First-principles data

| Formula | Symmetry | System | Method | Remark | Result |
|---|---|---|---|---|---|
| rhombohedral GaAl(BO3)2 | R-3, no. 148 | (10-11) surface plane, a half-occupied layer of Ga termination above O | r2SCAN meta-GGA | - | energy of occupied surface states above the valence band maximum 1.41 eV; energy separation of unfilled surface states below the conduction-band bottom 0.50 eV; directionally averaged tensile surface stress 2.3 N/m |
| trigonal Ba2YCu2F11 | P32, no. 145 | - | r2SCAN meta-GGA | - | DOS effective mass md* of the conduction band 20 m₀; conduction-band effective DOS at 300 K 2.3e+21 cm^-3; splitting between the lowest CB and the next like-spin CB 0.00 eV; separation between the spin-up and spin-down conduction band minima 0.09 eV; density of states effective mass of holes 14 m₀; effective density of states at the valence band edge at 300 K 1.4e+21 cm^-3 |
| RaVSe3 | Cmc21 | - | r2SCAN+rVV10 | - | dNN(V–Se) 2.29 angstrom; dNN(Ra–Se) 3.49 angstrom |
| ferroelectric LiNbO3 | R3c, no. 161 | oxygen-site chlorine | r2SCAN with HSE06 band edges | further charges may be stable | (+/0) charge transition level above the VBM 4.31 eV |